Simulation summary

Q: What does OFR2 give for L10 CoPt (space group P4/mmm)?
A: The unit-cell volume is 26.05 Å³, the number of formula units Z is 1 and the volume per atom is 13.02 Å³.

Task: estimate the r2SCAN result for Al5La3O12 garnet.
Answer: unit-cell volume (Z = 8) 1907 Å³ and volume per atom 11.92 Å³

Task: estimate the r2SCAN result for cubic NSnY3 (space group Pm-3m).
Answer: unit-cell volume 110.0 Å³, number of atoms in the cell 5 and volume per atom 22.00 Å³

Task: estimate the r2SCAN result for monoclinic C3Ti5V (space group C2/m).
Answer: unit-cell volume (Z = 4) 458.6 Å³

Task: estimate the r2SCAN result for monoclinic Cl2O7Sm2Ta2 (space group C2/m).
Answer: unit-cell volume (26 atoms) 375.4 Å³

Q: What does HSE06 give for Ga2GeSe (space group I-42d)?
A: The unit-cell volume (Z = 4) is 384.3 Å³.

Task: estimate the PBEsol result for hexagonal Ga5OsZr3 (space group P-62m).
Answer: unit-cell volume (Z = 1) 154.2 Å³

Task: estimate the r2SCAN result for BaPd2P2 (space group P4/mmm).
Answer: unit-cell volume (Z = 1) 104.5 Å³

Q: What does SevenNet-l3i5 (machine-learned potential) give for Hf2MoTiO8 (space group Pmm2)?
A: The unit-cell volume (Z = 1) is 132.1 Å³.

Q: What does PBEsol give for triclinic Al5AsP2Sb2 (space group P1) (remark: doubtful: it relaxed to a cell whose proportions differ from the given one's by over 8%)?
A: The unit-cell volume is 482.8 Å³ and the number of formula units Z is 2.

Q: What does PET-OMAD-S (machine-learned potential) give for NaSr2CsCl6 (space group R3)?
A: The unit-cell volume (hexagonal axes, 30 atoms) is 965.9 Å³.

Task: estimate the PBEsol result for tetragonal Au4PtSc5 (space group P4/mmm).
Answer: unit-cell volume 185.9 Å³ and number of atoms in the cell 10

Task: estimate the AM05 result for cubic BaO6SnSrZr (space group F-43m).
Answer: unit-cell volume (40 atoms) 562.6 Å³

Task: estimate the r2SCAN+rVV10 result for triclinic BiO6VZn2 (space group P-1).
Answer: unit-cell volume (Z = 2) 255.8 Å³

Q: What does PET-OMAD-S (machine-learned potential) give for orthorhombic BrCs2PPb (space group Cmmm)?
A: The unit-cell volume is 410.8 Å³, the number of atoms in the cell is 10 and the volume per atom is 41.08 Å³.

Q: What does MS-B86bl give for Hf3TiNi2Si4 (space group Amm2)?
A: The unit-cell volume (20 atoms) is 301.9 Å³.

Task: estimate the WC result for L11 NiCu (space group R-3m).
Answer: unit-cell volume (hexagonal axes) 64.67 Å³ and number of atoms in the cell 6

Q: What does r2SCAN+SOC give for BaSrPt2As2 (space group P-3m1)?
A: The unit-cell volume is 148.8 Å³ and the number of formula units Z is 1.

Q: What does r2SCAN give for trigonal Al2CaCu2Sc (space group P-3m1)?
A: The unit-cell volume is 115.1 Å³ and the number of atoms in the cell is 6.

Q: What does r2SCAN give for Li3Ag2AuF6 (space group C2/m)?
A: The unit-cell volume is 285.7 Å³ and the number of atoms in the cell is 24.

Q: What does r2SCAN+rVV10 give for orthorhombic Al3AsS3 (space group Pmn21)?
A: The unit-cell volume is 310.2 Å³, the number of formula units Z is 2 and the volume per atom is 22.16 Å³.

Task: estimate the PET-OMat-S (machine-learned potential) result for tetragonal C2CoIrNi4Zn2 (space group I4/mmm).
Answer: unit-cell volume (Z = 2) 222.7 Å³ and volume per atom 11.13 Å³

Task: estimate the PBEsol result for tetragonal Li2P2Pd (space group I41/amd).
Answer: unit-cell volume 275.0 Å³ and number of atoms in the cell 20

Task: estimate the r2SCAN+rVV10 result for tetragonal KLi3S2 (space group P4/nmm).
Answer: unit-cell volume 217.7 Å³, number of atoms in the cell 12 and volume per atom 18.14 Å³

Task: estimate the PET-OMat-S (machine-learned potential) result for cubic AlEu2Hg (space group Fm-3m).
Answer: unit-cell volume (16 atoms) 457.6 Å³ and volume per atom 28.60 Å³

Task: estimate the PBE result for hexagonal C2SiZr (space group P63mc).
Answer: unit-cell volume (8 atoms) 107.4 Å³ and volume per atom 13.43 Å³

Q: What does r2SCAN give for cubic BFe2Pt6 (space group Fm-3m)?
A: The unit-cell volume (Z = 4) is 514.4 Å³.

Task: estimate the PBEsol result for monoclinic Au3Ge8La4Pt (space group Cm).
Answer: unit-cell volume 682.5 Å³ and number of atoms in the cell 32

Q: What does PBEsol give for tetragonal Al2Co5Ni (space group I4/mmm)?
A: The unit-cell volume (16 atoms) is 175.3 Å³.

Task: estimate the HSE06 result for tetragonal CaCdMg2Se2Te2 (space group I4/mmm).
Answer: unit-cell volume 408.5 Å³, number of formula units Z 2 and volume per atom 25.53 Å³

Task: estimate the r2SCAN result for tetragonal SrTe2 (space group I4/mcm).
Answer: unit-cell volume (12 atoms) 423.3 Å³ and volume per atom 35.28 Å³

Task: estimate the PBE result for cubic NiZr (space group Pm-3m).
Answer: unit-cell volume 33.12 Å³ and number of formula units Z 1